Calculated properties

A substitutional platinum impurity at the germanium site in α-quartz GeO₂ (P3₁21) (1 in 9) was studied in r2SCAN, where its total magnetic moment per cell equals 2 μ_B and its highest spin magnetic moment among all atomic sites equals 0.789 μ_B.
A substitutional antimony impurity at the tellurium site in cubic antiperovskite Na₃TeH (1 in 8) was studied in PBEsol, where its total magnetic moment per cell equals 1 μ_B and its highest spin magnetic moment among all atomic sites equals 0.488 μ_B.
A substitutional phosphorus impurity at the oxygen site (next to 2 Ca and 4 Sr) in ordered Sr₀.₇₅Ca₀.₂₅O (Cmmm) (1 in 16) was studied in r2SCAN, where its total magnetic moment per cell equals 1 μ_B and its highest spin magnetic moment among all atomic sites equals 0.577 μ_B.
A substitutional titanium impurity at the indium site in InGaAlN₃ (P6₃mc) (1 in 8) was studied in PBEsol (remark: doubtful), where its total magnetic moment per cell equals 0.125 μ_B and its highest spin magnetic moment among all atomic sites equals 0.067 μ_B.